DFT results

* magnesium metavanadate [C2/m]: r2SCAN unit cell volume (18 atoms) 233.2 Å³, volume per atom 12.96 Å³
* Ca<sub>3</sub>Sb [P4<sub>2</sub>/n]: r2SCAN conventional cell volume 1093 Å³, number of formula units Z 8